Computed values

| crystal | symmetry | method | remark | result |
|---|---|---|---|---|
| CuPdS6Sn2 | Cm, monoclinic | HSE | another spin order may be lower | magnetic moment 1.00 μB per formula unit |
| GaS2ScSe | Pmn21, orthorhombic | r²SCAN | - | total spin moment 0.00 μB/formula unit |
| LaLuN2 | R-3m | r²SCAN+rVV10 | - | M_tot per f.u. 0.00 μ_B |
| Ca2CrO4 | I4/mmm, tetragonal | optPBE-vdW | another spin order may be lower | magnetic moment 1.97 μB per formula unit |
| AgBaSe3Y | Cmcm, orthorhombic | r²SCAN+rVV10 | - | magnetic moment per formula unit 0.00 μB |
| Cl2LiSSb | Cmcm, orthorhombic | r²SCAN+rVV10 | - | total spin moment 0.00 μB/formula unit |
| MgO4Sc2 | Pnma, orthorhombic | r²SCAN | - | net magnetic moment 0.00 μB/formula unit |
| GeRhTa | Pnma, orthorhombic | GGA-PBE | - | total spin moment 0.00 μB per formula unit |
| Fe2MnPt | I4/mmm, tetragonal | GGA-PBE | not the ground state | total magnetic moment 9.27 μB/formula unit |
| CaCdSi2O4(OH)4 | P1 | GGA-PBEsol | - | magnetic moment 0.00 μB/formula unit |
| BaHfSi3O9 | P-6c2 | r²SCAN | - | magnetic moment 0.00 μB per formula unit |
| Nb2O5 | C2, monoclinic | GGA-PBEsol | - | total magnetic moment per formula unit 0.00 μB |
| In4LiMg | P4/mmm, tetragonal | GGA-PBE | - | magnetic moment 0.00 μB per formula unit |
| GdSiZn | P-6m2, hexagonal | WC | - | total magnetic moment per formula unit 7.22 μB |
| defect chalcopyrite CdGa2Se4 | - | r²SCAN | - | total magnetization 0.00 μB per formula unit |
| hexagonal FeInO3 | P63/mmc, hexagonal | r²SCAN+U | - | total spin moment 0.00 μB/formula unit |